First-principles data

Within DFT-r2SCAN, a (100)-oriented Ag5Se2S surface (Imm2) (6.6 Å thick) (remark: doubtful: it includes the strain energy of another functional's geometry) is found to have a γ_surf of 0.29 J m⁻². a NbIr contact to AlGaSb2(001) was studied in r2SCAN with HSE06 band edges (remark: this method failed its lab check), where its Schottky barrier Φn equals 0.50 eV and its Schottky barrier Φp equals 0.35 eV. Au2PtPdBa6 (R3) was studied in DFT-r2SCAN, where its avg. Bader vol. (Ba) equals 37.9 Å3, its avg. Bader vol. (Pd) equals 45.9 Å3, its avg. Bader vol. (Pt) equals 46.2 Å3 and its avg. Bader vol. (Au) equals 49.1 Å3. Within DFT-r2SCAN, TiCaSrO4 (I4mm) is found to have an E_form of -3.33 eV atom⁻¹. Within r2SCAN+D4, Bi2S2Se (Immm) is found to have a volume of 29.6 Å³ per atom. a (10-11)-oriented Hf2CN surface (R-3m) (top layer a half layer of N, then Hf) was studied in DFT-r2SCAN, where its γ_surf equals 2.68 J m⁻². Within DFT-r2SCAN, RuAc3O8 (C2/m) is found to have a total magnetic moment per atom of 0.00 μB per atom. Fluorine substituting for oxygen in Zr3O3N2 (Cmcm) (crystallographic site 8f, atomic coordinates (0, 0.04, 0.12)) was studied in r2SCAN with HSE06 band edges (remark: further charges may be stable), where its ε(1+/1−) − Ev equals 3.96 eV and its Ec − ε(1+/1−) equals 0.12 eV.